Simulation summary

Crystal & Symmetry & System & Functional & Remark & Result & expt. \\
\hline
YScRhCu & F-43m, no. 216 & - & DFT-r2SCAN & - & D(EF) 0.61 per eV per atom & - \\
amorphous Se49As24Sb22Ge5 & - & - & DFT-r2SCAN & a learned potential made the glass & static dielectric constant ε0 17.2 & - \\
chalcopyrite zinc germanium arsenide & - & As vacancy & r²SCAN with HSE06 band edges & further charges may be stable & (0/1-) acceptor level above the valence band 0.26 eV; (0/1-) acceptor level below the conduction band 0.77 eV & - \\
cubic gallium arsenide & - & - & r²SCAN+D3 & of the electrons alone, at long wavelengths & refractive index (RI) 3.38; optical anisotropy Δn 0.000 & refractive index = 3.4 (at 1360 nm) \\
UVI6 & C2/m, no. 12 & - & r²SCAN+U+rVV10 & - & normalized first moment of the occupied I 5p projected density of states about the VBM -2.13 eV & - \\
BaCeGeO5 & C2/c, no. 15 & - & DFT-r2SCAN & - & E_above_hull 62 meV atom⁻¹; E_coh 5.91 eV atom⁻¹; calculated density 5.40 g/cm3 & - \\
calcium peroxide & C2/c, no. 15 & - & r²SCAN + SOC & - & valence-band spin-splitting energy 0.00 meV; valence-band spin-splitting constant 0.00 eV Å; conduction-band spin splitting 0.00 meV; conduction-band spin-splitting constant α 0.00 eV Å & - \\
NbVNi & Amm2, no. 38 & - & r²SCAN+SOC & - & density of states within about 0.4 eV of the Fermi energy 1.074 states/eV per atom & - \\
SrNiCo2F8 & P2/m, no. 10 & - & r²SCAN+U & - & second-order elastic constant C11 67.9 GPa; second-order elastic constant C12 52.6 GPa; second-order elastic constant C13 50.7 GPa; second-order elastic constant C22 158 GPa; second-order elastic constant C23 50.4 GPa; second-order elastic constant C33 86.0 GPa & - \\
YAg7Al5 & Imm2, no. 44 & - & DFT-r2SCAN & - & D(EF) 0.31 per eV per atom & - \\
Al5P4Sb & Cm & (010) surface, 5.9 Å film & DFT-PBEsol & - & surface energy σ 0.9 J/m² & - \\
NbVNiIr & Pmmm & 193Ir Mössbauer spectrum & DFT-r2SCAN & - & Ir isomer shift δ (vs. Ir metal) 1.69 mm/s & - \\
Mg2Ni12P7 & P-3 & - & DFT-r2SCAN & - & resistivity–mean free path product along the worst axis 15.9 ×10⁻¹⁶ Ω m² & - \\
La2NTe & Cccm & - & r²SCAN+rVV10 & - & number of 5d electrons per lanthanum atom in filled states 1.7; normalized first moment of the occupied La 5d projected density of states about the VBM -2.88 eV; number of 4f electrons per lanthanum atom in filled states 0.2; normalized first moment of the occupied La 4f projected density of states about the VBM -2.51 eV; number of 2p electrons per nitrogen atom in filled states 3.7; normalized first moment of the occupied N 2p projected density of states about the VBM -2.96 eV & - \\
Y2Mg3Cu & P6_3/mmc, no. 194 & - & DFT-r2SCAN & - & bare intraband plasma frequency ħω_p 3.14 eV; lowest of the three principal unscreened plasma energies 2.73 eV; energy of the lowest-lying plasmon 11.49 eV; quasi-static Q_LSPR (−ε1/ε2) at 633 nm 0.71; solar absorptivity of the opaque material 34 %; T_vis of a 10 nm film 42 % & - \\
Bi2MnTiO6 & R3, no. 146 & - & r²SCAN+U & - & average spin moment ms per Mn site including the moments it induces 5 Bohr magnetons & - \\